Q: What does HSE06 with spin–orbit coupling give for Cd$_{2}$OTe (I-42d)?
A: The undoped carriers of each sign (300 K) is 3.1e+15 per cm³, the undoped carriers of each sign (600 K) is 5.3e+17 per cm³ and the undoped carriers of each sign (900 K) is 3.6e+18 per cm³.

Q: What does HSE06 with spin–orbit coupling give for Ba2Ca2BiPO (I4mm)?
A: The undoped carriers of each sign (300 K) is 3.8e+15 per cm³, the undoped carriers of each sign (600 K) is 4.6e+17 per cm³ and the undoped carriers of each sign (900 K) is 3.1e+18 per cm³.